Calculated properties

Task: estimate the r2SCAN+U result for MgTi₄O₈ (space group F-43m, no. 216).
Answer: per-atom electron population of the occupied Ti(3d) states 2.0, mean energy of the filled titanium 3d states measured from the valence band edge -4.81 eV, per-atom electron population of the occupied O(2p) states 5.0 and mean energy of the filled oxygen 2p states measured from the valence band edge -5.15 eV

Q: What does r2SCAN meta-GGA give for LiVPt₆ (space group P4/mmm, no. 123)?
A: The per-atom electron population of the occupied V(3d) states is 3.8, the occupied V 3d band center relative to the Fermi level is -2.57 eV, the per-atom electron population of the occupied Pt(5d) states is 8.9 and the occupied Pt 5d band center relative to the Fermi level is -3.69 eV.